Calculated properties

Within r²SCAN, against HSE06's band edges, an interstitial Mg atom (Mg_i) in BiYO3 in R3c, #161 is found to have a defect donor level below the conduction band edge of 1.49 eV and a trap depth of the deepest defect level, relative to the nearest band edge of 1.49 eV.

AlVB4 in Immm, #71 was studied in r²SCAN with spin–orbit coupling, where its m_orb(V) for M ∥ c equals -0.005 Bohr magnetons.

C11H5AuCl2F5N in P-1 was studied in r²SCAN with spin–orbit coupling, where its magnitude of the valence-band spin splitting equals 0.00 meV, its valence-band linear Rashba/Dresselhaus spin-splitting coefficient equals 0.00 eV Å, its conduction band spin-splitting energy equals 0.00 meV and its spin-splitting parameter α of the conduction band equals 0.00 eV Å.

MgY6Si2S14 in P3, #143 was studied in r²SCAN, where its 4d-projected electron count per Y site in the occupied bands equals 1.7, its 3p-projected electron count per Si site in the occupied bands equals 2.2, its 3p-projected electron count per S site in the occupied bands equals 4.8 and its VBM-referenced center of mass of the occupied S 3p partial DOS equals -2.17 eV.